DFT results

| Formula | Space group | System | Theory | Remark | Result |
|---|---|---|---|---|---|
| Te$_{9}$S | P3$_{1}$21, No. 152 | - | r2SCAN | - | D$_{calc}$ 5.55 g/cm^3; energy relative to competing phases 12 meV per atom; cohesive energy 2.33 eV/atom |
| strontium sulfide (SrS$_{3}$) | Aea2, No. 41 | - | r2SCAN+rVV10 | elastically unstable | D$_{calc}$ 3.11 g/cm^3 |
| AlNaTiO$_{x}$ glass (Al:Na:Ti = 59:30:11) | - | - | r2SCAN+rVV10 | a learned potential made the glass | material density 2.821 g/cm^3; modulus of elasticity 91.498 GPa; mean cationic coordination number ⟨CN⟩ 4.698; bond length averaged over all bonds 2.023 angstrom; ΔE$_{form}$ -2.998 eV/atom |
| Be$_{2}$SiON$_{2}$ | P6$_{3}$mc, No. 186 | - | r2SCAN | - | D$_{calc}$ 3.14 g/cm^3; energy relative to competing phases 169 meV per atom; cohesive energy 5.87 eV/atom |
| beryllium zinc sulfide (Be$_{4}$ZnS$_{5}$) | I$\bar{4}$m2, No. 119 | - | HSE06 | - | D$_{calc}$ 2.840 g/cm^3; avg. NN distance r$_{NN}$ 2.132 angstrom; a 3.496 angstrom; cell parameter along the c axis 25.05 angstrom; mean distance between the sulfur site and the 4 closest atoms 2.152 angstrom |
| AlHf3N2 | P63/mmc | - | r2SCAN | - | D$_{calc}$ 11.47 g/cm^3; energy relative to competing phases 31 meV per atom; cohesive energy 6.79 eV/atom; N(E$_{F}$) 0.28 per eV per atom |
| CsSb2Se4 | C2/m | - | r2SCAN | - | D$_{calc}$ 4.26 g/cm^3; energy relative to competing phases 101 meV per atom; cohesive energy 2.78 eV/atom |
| Ca2SiGeO6 | Fm-3m | - | r2SCAN | - | D$_{calc}$ 4.726 g/cm^3; avg. NN distance r$_{NN}$ 1.950 angstrom; a 7.301 angstrom; average distance between Si and its 6 nearest neighbours 1.781 angstrom; average distance between Ge and its 6 nearest neighbours 1.869 angstrom |
| Co-Cu compound Co$_{8}$Cu | I4/mmm, No. 139 | - | r2SCAN | - | D$_{calc}$ 9.06 g/cm^3; cohesive energy 4.58 eV/atom; N(E$_{F}$) 0.62 per eV per atom |
| ZrSc$_{2}$Ba$_{3}$S$_{5}$O$_{4}$ | P1, No. 1 | - | r2SCAN | - | D$_{calc}$ 4.371 g/cm^3; avg. NN distance r$_{NN}$ 2.246 angstrom; a 6.335 angstrom; length of lattice vector b 6.663 angstrom; cell parameter along the c axis 8.141 angstrom; average distance between O and its 2 nearest neighbours 2.096 angstrom |
| Hf-Mn compound Hf$_{3}$Mn | Cmcm, No. 63 | - | r2SCAN | - | D$_{calc}$ 12.08 g/cm^3; energy relative to competing phases 78 meV per atom; cohesive energy 5.57 eV/atom; N(E$_{F}$) 0.72 per eV per atom |
| potassium gallium telluride (K$_{3}$GaTe$_{3}$) | P2$_{1}$/c, No. 14 | - | r2SCAN+rVV10 | - | D$_{calc}$ 3.67 g/cm^3 |
| Sn$_{3}$Mg$_{4}$GeAs$_{8}$ | P1, No. 1 | - | HSE06 | - | D$_{calc}$ 4.332 g/cm^3; avg. NN distance r$_{NN}$ 2.552 angstrom; a 6.928 angstrom; length of lattice vector b 7.288 angstrom; cell parameter along the c axis 8.543 angstrom; mean distance between the arsenic site and the 4 closest atoms 2.599 angstrom |
| hexagonal NdCo3Ga2 | P6/mmm | - | r2SCAN | - | D$_{calc}$ 8.31 g/cm^3 |
| iron vanadium selenide (FeV$_{2}$Se$_{5}$) | P$\bar{1}$, No. 2 | - | r2SCAN+rVV10 | - | D$_{calc}$ 5.81 g/cm^3; energy relative to competing phases 46 meV per atom; cohesive energy 4.26 eV/atom; N(E$_{F}$) 0.33 per eV per atom |
| scandium sodium telluride (ScNaTe$_{2}$) | R3m, No. 160 | - | HSE06 | - | D$_{calc}$ 4.179 g/cm^3; avg. NN distance r$_{NN}$ 2.953 angstrom; a 4.245 angstrom; cell parameter along the c axis 24.69 angstrom; mean distance between the sodium site and the 5 closest atoms 3.210 angstrom |
| cadmium zinc selenide (Cd$_{2}$ZnSe$_{3}$) | Imm2, No. 44 | - | r2SCAN+rVV10 | - | D$_{calc}$ 5.55 g/cm^3; energy relative to competing phases 7 meV per atom; cohesive energy 2.82 eV/atom |
| As–Te glass (46 at.% As and 54 at.% Te) | - | - | r2SCAN+rVV10 | - | material density 5.352 g/cm^3; mean coordination 2.530; bond length averaged over all bonds 2.640 angstrom; ΔE$_{form}$ 0.116 eV/atom |
| ZnBaSbTe$_{4}$ | Pc, No. 7 | - | r2SCAN | - | D$_{calc}$ 5.77 g/cm^3; energy relative to competing phases 64 meV per atom; cohesive energy 2.93 eV/atom; N(E$_{F}$) 0.13 per eV per atom |
| samarium scandium iron silicide (SmScFe$_{2}$Si$_{2}$) | P4/nmm, No. 129 | spin-paired calculation | r2SCAN | - | D$_{calc}$ 5.91 g/cm^3; N(E$_{F}$) 0.756 per eV per atom |
| gallium carbide (Ga$_{7}$C) | P2/m, No. 10 | - | r2SCAN | - | D$_{calc}$ 5.48 g/cm^3; energy relative to competing phases 53 meV per atom; cohesive energy 3.38 eV/atom; N(E$_{F}$) 0.21 per eV per atom |
| palladium sulfide (Pd$_{2}$S$_{3}$) | R$\bar{3}$, No. 148 | - | r2SCAN | - | D$_{calc}$ 5.536 g/cm^3; avg. NN distance r$_{NN}$ 2.426 angstrom; a 6.137 angstrom; mean distance between the sulfur site and the 4 closest atoms 2.446 angstrom |
| AuMoN2 | P63/mmc | - | PBEsol | - | D$_{calc}$ 11.31 g/cm^3; energy relative to competing phases 178 meV per atom; N(E$_{F}$) 0.44 per eV per atom |
| iridium copper silicide (IrCuSi$_{2}$) | P2$_{1}$, No. 4 | - | r2SCAN | - | D$_{calc}$ 9.74 g/cm^3; energy relative to competing phases 228 meV per atom; cohesive energy 5.33 eV/atom; N(E$_{F}$) 0.07 per eV per atom |
| ZnNdSbO | P4/nmm, No. 129 | - | r2SCAN+rVV10 | - | D$_{calc}$ 7.05 g/cm^3; energy relative to competing phases -50 meV per atom |
| Si-Ba-La-O-N glass (cation ratio Si:Ba:La = 61:26:13, N/(N+O) = 0.13) | - | - | r2SCAN+rVV10 | a learned potential made the glass | material density 4.003 g/cm^3; modulus of elasticity 66.342 GPa; mean cationic coordination number ⟨CN⟩ 5.244; bond length averaged over all bonds 2.218 angstrom; ΔE$_{form}$ -2.942 eV/atom |
| thallium zinc tin sulfide (Tl$_{2}$ZnSnS$_{4}$) | I$\bar{4}$2m, No. 121 | - | r2SCAN | - | D$_{calc}$ 5.97 g/cm^3; energy relative to competing phases 32 meV per atom; cohesive energy 3.17 eV/atom |
| magnesium cadmium zinc antimonide (MgCd$_{2}$ZnSb$_{4}$) | P2$_{1}$, No. 4 | - | r2SCAN | - | D$_{calc}$ 5.96 g/cm^3; energy relative to competing phases 32 meV per atom; cohesive energy 2.09 eV/atom |
| Cr-Pt compound CrPt | P4/mmm, No. 123 | - | PBEsol | - | D$_{calc}$ 15.55 g/cm^3; avg. NN distance r$_{NN}$ 2.633 angstrom; a 2.633 angstrom; cell parameter along the c axis 3.807 angstrom; average distance between Cr and its 12 nearest neighbours 2.652 angstrom |
| Zn5Te4S | P3m1 | - | r2SCAN+rVV10 | - | D$_{calc}$ 5.48 g/cm^3; energy relative to competing phases 53 meV per atom; cohesive energy 2.72 eV/atom |
| TiWCo5NiAl4 | Pmmm | - | PBEsol | - | D$_{calc}$ 8.051 g/cm^3; avg. NN distance r$_{NN}$ 2.466 angstrom; a 2.784 angstrom; length of lattice vector b 4.168 angstrom; cell parameter along the c axis 12.32 angstrom; mean distance between the nickel site and the 14 closest atoms 2.678 angstrom |
| glassy Fe–P (83 at.% Fe and 17 at.% P) | - | - | r2SCAN | a learned potential made the glass; some cells are partly ordered | material density 7.20 g/cm^3 |